DFT results

wurtzite AlSb in P63mc | r²SCAN and r²SCAN+rVV10 | refractive indices for light polarised (across c): 3.139 | refractive indices for light polarised (along c): 3.208; vs experimental value: AlSb (F-43m): refractive index = 3.445 (at the band-gap energy); AlSb (zincblende, F-43m): refractive index = 3.4 (300 K)
ZnNa2Si3O8 in No. 4 | r²SCAN | refractive indices for light polarised (at θ = 38° from z and φ = 0° from x): 1.561 | refractive indices for light polarised (along b): 1.577 | refractive indices for light polarised (at θ = 52° from z and φ = 180° from x): 1.585
Ca3Al3NbSi2O14 in P321 | r²SCAN | refractive indices for light polarised (across c): 1.760 | refractive indices for light polarised (along c): 1.811
GaSi3C3N in No. 6 | r²SCAN | refractive indices for light polarised (along b): 2.480 | refractive indices for light polarised (at θ = 1° from z and φ = 0° from x): 2.486 | refractive indices for light polarised (at θ = 89° from z and φ = 180° from x): 2.540